We ran r²SCAN+rVV10 with HSE06 band edges on $\mathrm{H_{i}}$ in Sr$_2$GaAlSe$_5$ (space group Cmc2$_1$) (growth conditions most conducive to defect formation) (remark: further charges may be stable) and found that its formation energy with Fermi level in mid gap is 1.59 eV.
When CaSnS$_2$ (space group R$\bar{3}$m) is calculated with hybrid DFT (HSE06), the calculated band gap is 1.8 eV.
When a vanadium self-interstitial in brannerite cadmium metavanadate is calculated with r²SCAN with HSE06 band edges (remark: further charges may be stable), the transition level above valence band (+5/+4) is 1.59 eV, the transition level below conduction band (+5/+4) is 2.10 eV, the transition level above valence band (+4/+3) is 1.98 eV, the transition level below conduction band (+4/+3) is 1.71 eV, the transition level above valence band (+3/+2) is 2.12 eV and the transition level below conduction band (+3/+2) is 1.57 eV.
When CaMn$_3$Ge$_2$ (space group P6$_3$/mmc) is calculated with r²SCAN + SOC, the magnetic anisotropy constant is 0.66 MJ/m³, the magnetic anisotropy energy is 0.15 meV per magnetic atom, the magnetic anisotropy field is 5.0 T, the magnetic hardness parameter is 2.72, the bound on the energy product is 22 kJ/m³ and the spin magnetisation is 0.34 T.
When K3Zn2F7 (space group I4/mmm) (+2.4% biaxial strain in the (100) plane, other dimensions held) is calculated with r²SCAN+D3(BJ), the calculated band gap is 4.8 eV.
When Pt$_3$AgB (space group C2/m) is calculated with DFT (r2SCAN), the states at the Fermi level per eV per atom of its element (Pt 5d) is 0.35, the states at the Fermi level per eV per atom of its element (Ag 4d) is 0.055 and the states at the Fermi level per eV per atom of its element (B 2p) is 0.16.
When niobium indium carbide MAX phase is calculated with DFT (r2SCAN), the lowest optical phonon at the zone centre (negative if imaginary) is 67.63 cm⁻¹.
When Pd$_5$AuIn$_4$ (space group P4/mmm) (biaxially strained by +2% in the (100) plane) is calculated with DFT (PBEsol), the volume is 17 Å³ per atom.
When MgCu$_2$ (110)/AlAs (110) is calculated with r²SCAN+rVV10 (remark: this method failed a lab check: work of separation), the work of separation is 1.70 J/m².
We ran hybrid DFT (HSE06) on weissbergite (thallium antimony disulfide) (space group P$\bar{1}$) and found that its calculated least direct gap is 1.88 eV, its calculated band gap with spin-orbit coupling is 1.82 eV and its calculated least direct gap with spin-orbit coupling is 1.82 eV. In experiments on it, the smallest direct gap is 1.69 eV (300 K, reflectivity) and the band gap is 1.54 eV (300 K, indirect, electroabsorption).
When K$_3$ScSi$_2$O$_7$ (space group P6$_3$/mmc) is calculated with DFT (r2SCAN), the energy above hull is 0.0 meV/atom, the cohesive energy is 5.67 eV/atom and the density is 2.93 g/cm³.
We ran DFT (r2SCAN) on CrRuRhSi (space group F$\bar{4}$3m) and found that its states at the Fermi level per eV per atom of its element (Cr 3d) is 1.36, its states at the Fermi level per eV per atom of its element (Ru 4d) is 1.19, its states at the Fermi level per eV per atom of its element (Rh 4d) is 0.76 and its states at the Fermi level per eV per atom of its element (Si 3p) is 0.16.